Simulation summary

Calculations on rhombohedral sodium bismuth selenide NaBiSe$_{2}$ [R$\bar{3}$m] with DFT (PBEsol) yield a cell volume V (hexagonal axes, Z = 3) of 316.9 Å³.